Simulation summary

Compound & Space group & Theory & Result \\
\hline
ScPt2Ag & P4/mmm, tetragonal & r²SCAN & volume of the unit cell 65.22 Å³; number of formula units Z 1; volume per atom 16.30 Å³ \\
HgZn4STe4 & R3m, rhombohedral & r²SCAN & volume of the unit cell (hexagonal axes, 30 atoms) 839.7 Å³ \\
Al4Sb3As & R-3m, rhombohedral & HSE & volume of the unit cell (hexagonal axes) 524.9 Å³; number of formula units Z 3; volume per atom 21.87 Å³ \\
In2GaAlN4 & Pmm2 & GGA-PBE & volume of the unit cell (8 atoms) 104.3 Å³ \\
Y2AlN3 & Immm, orthorhombic & GGA-PBE & volume of the unit cell 154.6 Å³; number of atoms in the cell 12 \\
LaZnAl2Si & Fmm2, orthorhombic & optB88-vdW & volume of the unit cell (Z = 4) 392.9 Å³ \\
GdMgB5O10 & P21/c & r²SCAN & volume of the unit cell (Z = 4) 611.3 Å³ \\
CoPt2NiSi4 & Pm, monoclinic & r²SCAN & volume of the unit cell (8 atoms) 106.6 Å³ \\
HfNi3 & Pmmn, orthorhombic & GGA-PBEsol & volume of the unit cell (Z = 2) 100.4 Å³; volume per atom 12.55 Å³ \\
NaSbTeO6 & Imma & r²SCAN & volume of the unit cell 524.9 Å³; number of atoms in the cell 36 \\
Ga4P3Bi & P-43m & GGA-PBEsol & volume of the unit cell 181.2 Å³; number of formula units Z 1 \\
Cd2Zn3S3Se2 & R3m, rhombohedral & Stillinger-Weber (force field) & volume of the unit cell (hexagonal axes, 30 atoms) 682.9 Å³ \\